Computed values

Formula	Symmetry	Functional	Density of states within about 0.2 eV of the Fermi level [states/eV per atom]
LaCoSn5	P4/mmm	PBEsol+SOC	0.588